## monoclinic Hf8C2N3 in C2/m, monoclinic
DFT-r2SCAN results
shear modulus G: 112 GPa
Young modulus: 283 GPa
Poisson's ratio σ: 0.27
mass per unit volume: 13.1 g/cm3
bulk modulus B: 201 GPa
A^U: 0.19

## orthorhombic lead aluminum oxide (PbAl2O4) in Ama2, orthorhombic
DFT-r2SCAN results
shear modulus G: 41.3 GPa
Young modulus: 105 GPa
Poisson's ratio σ: 0.27
mass per unit volume: 5.42 g/cm3
bulk modulus B: 74.3 GPa
A^U: 0.30
experimental value: PbAl2O4 (P21): density = 5640 kg/m³

## hexagonal HfAu2 intermetallic in P6222, hexagonal
DFT-r2SCAN results
shear modulus G: 61 GPa
Young modulus: 163 GPa

## monoclinic C14H9CuNO5 in P21, monoclinic
r2SCAN+rVV10 results
shear modulus G: 7.1 GPa
Young modulus: 19.1 GPa
Poisson's ratio σ: 0.35
mass per unit volume: 1.97 g/cm3
bulk modulus B: 18.2 GPa
A^U: 6.3

## tetragonal Ti2Rh9Ir intermetallic in P4/mmm, tetragonal
DFT-r2SCAN results
shear modulus G: 153 GPa
Young modulus: 385 GPa
Poisson's ratio σ: 0.26
mass per unit volume: 12.1 g/cm3
bulk modulus B: 268 GPa
A^U: 0.30

## tetragonal La3Fe2Ge2N3 in I4/mmm, tetragonal
DFT-r2SCAN results
shear modulus G: 64.4 GPa
Young modulus: 165 GPa
Poisson's ratio σ: 0.28
mass per unit volume: 7.05 g/cm3
bulk modulus B: 125 GPa
A^U: 0.33

## tetragonal MgTiRhIn intermetallic in P4mm, tetragonal
DFT-r2SCAN results
shear modulus G: 51.5 GPa
Young modulus: 130 GPa
Poisson's ratio σ: 0.26
mass per unit volume: 6.80 g/cm3
bulk modulus B: 87.5 GPa
A^U: 0.84

## orthorhombic BaPd3Ag2 intermetallic in Cmmm, orthorhombic
DFT-r2SCAN results
shear modulus G: 36 GPa
Young modulus: 96 GPa